Computed values

We ran PET-OMat-S (machine-learned potential) on rock-salt tantalum nitride and found that its cell volume is 86.28 Å³ and its number of formula units Z is 4.
When trigonal Zr₂PtAl₃ [P3m1, trigonal] is calculated with BLYP, the cell volume (Z = 1) is 117.0 Å³ and the volume per atom is 19.50 Å³.
We ran rev-vdW-DF2 on monoclinic SnGeSSe [Pm, monoclinic] and found that its cell volume (8 atoms) is 193.3 Å³.
We ran r2SCAN+U on orthorhombic NiIn₂O₄ [Imma, orthorhombic] and found that its cell volume (28 atoms) is 348.6 Å³ and its volume per atom is 12.45 Å³.
We ran PBE on tetragonal RbCuMnS₂ [I4̄m2, tetragonal] and found that its cell volume (Z = 2) is 221.4 Å³.
When orthorhombic LiGaSSe [I2₁2₁2₁, orthorhombic] is calculated with PW91, the cell volume (16 atoms) is 354.3 Å³.
When GaAl2BAs4 [Cm] is calculated with GFN1-xTB (tight binding), the cell volume is 318.7 Å³, the number of formula units Z is 2 and the volume per atom is 19.92 Å³.
We ran HSEsol+SOC on rhombohedral Pt₃In [R3̄m, rhombohedral] and found that its cell volume (hexagonal axes) is 187.9 Å³ and its number of atoms in the cell is 12.
When Pt5PdZn4 [P4/mmm] is calculated with r2SCAN, the cell volume (Z = 1) is 143.5 Å³ and the volume per atom is 14.35 Å³.
We ran r2SCAN on cubic AuSi₁₅C₁₆ [I4̄3m, cubic] and found that its cell volume (64 atoms) is 679.0 Å³.
We ran r2SCAN on hexagonal MgTiO₂ [P6₃/mmc, hexagonal] and found that its cell volume is 74.80 Å³ and its number of formula units Z is 2.
We ran r2SCAN+rVV10 on monoclinic K₂Ag₂GeBr₆ [C2/m, monoclinic] and found that its cell volume (Z = 2) is 685.3 Å³ and its volume per atom is 31.15 Å³.
When orthorhombic Sn₃Si₂ [Imma, orthorhombic] is calculated with GFN1-xTB (tight binding), the cell volume (20 atoms) is 566.1 Å³.
We ran PBEsol on tetragonal CdZn₂S₃ [I4̄m2, tetragonal] and found that its cell volume is 252.0 Å³ and its number of formula units Z is 2.
When MgAg2Zn3 [P6/mmm] is calculated with mBEEF, the cell volume is 103.1 Å³ and the number of atoms in the cell is 6.
We ran r2SCAN on L12 HfIr₃ and found that its cell volume (Z = 1) is 61.28 Å³ and its volume per atom is 15.32 Å³.
We ran r2SCAN+rVV10 on brannerite-type CdV2O6 [C2/m] and found that its cell volume is 210.6 Å³ and its number of atoms in the cell is 18.
When MgV2O4 [I41/amd] is calculated with N12, the cell volume (28 atoms) is 283.7 Å³.
We ran PBEsol on cubic Ir₄AlGa₃ [Im3̄m, cubic] and found that its cell volume is 219.0 Å³ and its number of formula units Z is 2.
We ran HSE06 on orthorhombic Zn₂TaN₃ [Cmc2₁, orthorhombic] and found that its cell volume (Z = 4) is 334.3 Å³.
When monoclinic Tl₂LaInO₄ [P2/m, monoclinic] is calculated with HSE06, the cell volume is 139.3 Å³ and the number of atoms in the cell is 8.
When Sr2ZrRuO6 [P4/mcc] is calculated with LDA, the cell volume (20 atoms) is 250.3 Å³.
When Li2La2PbSi2 [Cmc21] is calculated with PBEsol, the cell volume (28 atoms) is 628.9 Å³ and the volume per atom is 22.46 Å³.
We ran LDA on cubic NbIrPb [F4̄3m, cubic] and found that its cell volume (Z = 4) is 242.5 Å³ and its volume per atom is 20.21 Å³.
When cubic Na₂AgSn [F4̄3m, cubic] is calculated with r2SCAN, the cell volume (16 atoms) is 354.6 Å³.
When tetragonal CsPt₂Ge₂ [I4/mmm, tetragonal] is calculated with r2SCAN, the cell volume (10 atoms) is 252.4 Å³.
When monoclinic SnGe [P2₁, monoclinic] is calculated with r2SCAN+D3(BJ)-ATM, the cell volume is 306.1 Å³ and the number of atoms in the cell is 12.
When trigonal Nb₃CrAl₂Ge₂ [P3m1, trigonal] is calculated with PBEsol (remark: not the ground state), the cell volume (Z = 1) is 127.4 Å³.
When orthorhombic calcium scandate (CaSc₂O₄) [Cmcm, orthorhombic] is calculated with r2SCAN, the cell volume is 331.0 Å³ and the number of formula units Z is 4.
We ran PBEsol on Nb2Cu [I4/mcm] and found that its cell volume is 187.9 Å³ and its number of atoms in the cell is 12.
When rhombohedral YAlGa₂N₄ [R3̄m, rhombohedral] is calculated with PBEsol, the cell volume (hexagonal axes, 24 atoms) is 248.4 Å³.
When Pb5S3Te2 [I-4m2] is calculated with PET-OMat-S (machine-learned potential), the cell volume (20 atoms) is 819.9 Å³ and the volume per atom is 40.99 Å³.